Calculated properties

According to r²SCAN+rVV10, monoclinic Sb3O5F4 (space group No. 15) has an E_f of -1.8 eV per atom.
According to r²SCAN+U, tetragonal Cr2GeO6 (space group No. 136) has an E_f of -2.0 eV per atom.
At the r²SCAN+rVV10 level, RaMg2As2 (space group P-3m1) shows a calculated smallest valence-to-conduction band separation at the same k-point of 1.68 eV and a calculated electronic band gap Eg with SOC included of 1.35 eV.
At the r2SCAN level, ThSi2-type erbium disilicide shows a reflectance at 450 nm of 58 %, a reflectance at 550 nm of 61 %, a reflectance at 633 nm of 63 % and a reflectance at 650 nm of 64 %.
According to r2SCAN, Au2NiAl (space group P4/mmm) has an ε2^inter(0.5 eV) of 21, an ε2^inter(0.75 eV) of 23, an ε2^inter(1 eV) of 38, an ε2^inter(1.25 eV) of 26, an ε2^inter(1.5 eV) of 16 and an ε2^inter(2 eV) of 20.
According to r2SCAN, orthorhombic MnPt2 (space group No. 63) has a second-order elastic constant C44 of 110 GPa, a second-order elastic constant C55 of 106 GPa and a second-order elastic constant C66 of 100 GPa.
At the r2SCAN level, cubic BaIrZn3 (space group No. 221) (remark: metallic, and in good metals electrons carry most of the heat) shows a K/μ of 2.80, a longitudinal wave speed cL of 3.86 km s⁻¹, a vt of 1.90 km s⁻¹, an average sound velocity of 2.13 km s⁻¹, a Debye temperature TD of 223 K and a minimal lattice thermal conductivity (k_min) of 0.53 W m⁻¹ K⁻¹.
According to r2SCAN, tetragonal Ba2Ir3PtSn4 (space group No. 115) has an ε2^inter(3 eV) of 8.1 and an ε2^inter(5 eV) of 6.4.
At the r2SCAN level, tetragonal FePd2Pt6 (space group No. 136) shows an E_f of -0.2 eV per atom.
According to HSE06, triclinic C14H8AgN3O3 (space group No. 2) has a calculated Eg of 2.8 eV.
According to r2SCAN, tetragonal V4MnRu3 (space group No. 123) has an average volume per atom of 13 Å^3/atom.
According to r2SCAN, monoclinic Cu2HgSnSe3S (space group No. 8) has a square root of the a-axis mean-square displacement of Sn at 298 K of 0.111 angstrom, a square root of the b-axis mean-square displacement of Sn at 298 K of 0.103 angstrom, a r.m.s. amplitude of thermal vibration of Sn along the c-axis at T = 298 K of 0.106 angstrom, a square root of the a-axis mean-square displacement of Se at 298 K of 0.118 angstrom, a square root of the b-axis mean-square displacement of Se at 298 K of 0.107 angstrom and a r.m.s. amplitude of thermal vibration of Se along the c-axis at T = 298 K of 0.116 angstrom.
According to r2SCAN, cubic MgHfRhPt (space group No. 216) has an ε2^inter(3 eV) of 9.5 and an ε2^inter(5 eV) of 11.
According to r²SCAN+rVV10, indium aluminum tin oxide glass (In0.6Al0.22Sn0.18O1.59) (remark: a learned potential made the glass) has a gravimetric density of 6.225 g cm⁻³, an elastic modulus of 117.092 GPa, an average coordination number of the cations of 5.487, an average bond length d_avg of 2.078 angstrom and a formation energy of -2.086 eV per atom.
According to r²SCAN+rVV10 shifted to the HSE06 gap, monoclinic Tl2TiSb2Se6 (space group No. 12) has a refractive index at 589 nm for light polarized along b of 2.64, a RI at 589 nm (vibration direction 8° from a) of 2.89 and a refractive index at 589 nm for light polarized nearly perpendicular to the ab plane of 4.24.
According to PBEsol, orthorhombic K2NaLiZn2Te4 (space group No. 21) has a calculated Eg of 1.3 eV.